| formula | symmetry | theory | average distance from the Sb site to its 4 nearest neighbors [Å] |
|---|---|---|---|
| CuAgSi4Sb6 | Cm | PBEsol | 2.600 |